First-principles data

At the r2SCAN with HSE06 band edges level, an interstitial H atom (H_i) in mullite-type Al4Bi2O9 (growth conditions most conducive to defect formation) shows a formation energy with Fermi level at valence band top (charge +1) of -1.31 eV and a formation energy with Fermi level at valence band top (charge -1) of 5.13 eV. At the r2SCAN with HSE06 band edges level, an O self-interstitial (O_i) in ordered Hg0.5Cd0.5O (#12) (assuming phase equilibrium with the bulk decomposition products) (remark: The perfect crystal gains by a distortion that a defect or a carrier set off in the larger supercell, so it is probably unstable at 0 K, and these numbers are for the undistorted form) shows a formation energy with Fermi level at valence band top (charge +1) of 2.45 eV, a formation energy with Fermi level at valence band top (charge 0) of 2.34 eV, a formation energy with Fermi level at valence band top (charge -1) of 4.33 eV and a formation energy with Fermi level at valence band top (charge -2) of 6.32 eV.